Computed values

Crystal, Space group, Case, Functional, Result
Cs2Ba2US6, C2/m, at 300 K, r²SCAN+rVV10, lattice thermal conductivity (a) 1.4 W/(m K); lattice thermal conductivity (b) 1.3 W/(m K); lattice thermal conductivity (c) 1.1 W/(m K)
In2BaSe2S2, #66, 300 K, r²SCAN+rVV10, lattice thermal conductivity (a) 3.6 W/(m K); lattice thermal conductivity (b) 2.1 W/(m K); lattice thermal conductivity (c) 2.1 W/(m K)
Cu2MgSiSe2S2, C2, at 300 K, r²SCAN, lattice thermal conductivity 4.5 W/(m K); isotopically pure lattice thermal conductivity 4.6 W/(m K); lattice thermal conductivity in 100 nm grains 2.0 W/(m K); lattice thermal diffusivity 2.5 mm²/s; isochoric heat capacity 1.84 MJ/(m³ K); heat capacity weighted anharmonic linewidth percent of frequency 2.8
CaGeP2O8, #15, 600 K, r²SCAN, lattice thermal conductivity (a) 1.8 W/(m K); lattice thermal conductivity (b) 3.2 W/(m K); lattice thermal conductivity (c) 2.3 W/(m K)
orthorhombic GaLuO3, -, 600 K, r²SCAN, lattice thermal conductivity 3.3 W/(m K); isotopically pure lattice thermal conductivity 3.3 W/(m K); lattice thermal conductivity in 100 nm grains 2.7 W/(m K); lattice thermal diffusivity 0.90 mm²/s; isochoric heat capacity 3.63 MJ/(m³ K); heat capacity weighted anharmonic linewidth percent of frequency 5.3
Sn2PtFeTa2, #122, 300 K, r²SCAN, lattice thermal conductivity 10 W/(m K); isotopically pure lattice thermal conductivity 10 W/(m K); lattice thermal conductivity in 100 nm grains 5.6 W/(m K); lattice thermal diffusivity 5.0 mm²/s; isochoric heat capacity 2.08 MJ/(m³ K); heat capacity weighted anharmonic linewidth percent of frequency 0.53
TiMg3BaN4, #8, 600 K, r²SCAN, lattice thermal conductivity (a) 3.5 W/(m K); lattice thermal conductivity (b) 5.8 W/(m K); lattice thermal conductivity (c) 3.4 W/(m K)
GeSeS, Pmm2, at 600 K, r²SCAN+rVV10, lattice thermal conductivity (a) 13 W/(m K); lattice thermal conductivity (b) 9.7 W/(m K); lattice thermal conductivity (c) 0.58 W/(m K)
CuMg4O5, C2/m, at 300 K, r²SCAN, lattice thermal conductivity 17 W/(m K); isotopically pure lattice thermal conductivity 18 W/(m K); lattice thermal conductivity in 100 nm grains 9.0 W/(m K); lattice thermal diffusivity 5.1 mm²/s; isochoric heat capacity 3.35 MJ/(m³ K); heat capacity weighted anharmonic linewidth percent of frequency 1.4
Co2O5P, #15, 300 K, r²SCAN+U, lattice thermal conductivity 6.5 W/(m K); isotopically pure lattice thermal conductivity 6.5 W/(m K); lattice thermal conductivity in 100 nm grains 4.8 W/(m K); lattice thermal diffusivity 2.4 mm²/s; isochoric heat capacity 2.66 MJ/(m³ K); heat capacity weighted anharmonic linewidth percent of frequency 2.0
SnZn2GeP4, #82, 600 K, r²SCAN, lattice thermal conductivity 14 W/(m K); isotopically pure lattice thermal conductivity 15 W/(m K); lattice thermal conductivity in 100 nm grains 6.0 W/(m K); lattice thermal diffusivity 7.6 mm²/s; isochoric heat capacity 1.89 MJ/(m³ K); heat capacity weighted anharmonic linewidth percent of frequency 1.5
V2MgO4, #88, 600 K, r²SCAN+U, lattice thermal conductivity 15 W/(m K); isotopically pure lattice thermal conductivity 15 W/(m K); lattice thermal conductivity in 100 nm grains 9.0 W/(m K); lattice thermal diffusivity 4.2 mm²/s; isochoric heat capacity 3.56 MJ/(m³ K); heat capacity weighted anharmonic linewidth percent of frequency 1.8
ZnMg2As2, #156, 300 K, r²SCAN, lattice thermal conductivity (a) 2.1 W/(m K); lattice thermal conductivity (b) 2.1 W/(m K); lattice thermal conductivity (c) 1.2 W/(m K)
Sc3InS6, R3, at 300 K, r²SCAN, lattice thermal conductivity (a) 2.8 W/(m K); lattice thermal conductivity (b) 2.8 W/(m K); lattice thermal conductivity (c) 3.1 W/(m K)
Sn2CaSrTe4, #10, 300 K, r²SCAN+rVV10, lattice thermal conductivity (a) 1.5 W/(m K); lattice thermal conductivity (b) 1.5 W/(m K); lattice thermal conductivity (c) 1.4 W/(m K)
Pd4Ti2HfSb4, #121, 300 K, r²SCAN, lattice thermal conductivity (a) 8.2 W/(m K); lattice thermal conductivity (b) 8.2 W/(m K); lattice thermal conductivity (c) 8.6 W/(m K)